{"formula": "Fe2PaTiO6", "sg": "P1", "xc": "r2SCAN+U", "nearest-neighbour bond length d(Ti–O) [Å]": 1.96, "nearest-neighbour bond length d(Fe–O) [Å]": 1.99, "nearest-neighbour bond length d(Pa–O) [Å]": 2.13}